Simulation summary

compound, space group, functional, ΔE_mix vs. Fm-3m Ca2ZnSi and Fm-3m Ca2CdSi [meV/atom]
Ca8ZnCd3Si4, Pm-3m, PBEsol, 0.619